Computed values

formula; symmetry; case; theory; remark; volume [Å3/atom]
Zn4Y3LaCa4; Cm, no. 8; -; PBEsol; doubtful: it relaxed to a cell whose proportions differ from the given one's by over 8%; 27
Cd2SrAs2; P-3m1, no. 164; uniaxial [0001] strain of +0.8%; LDA; -; 24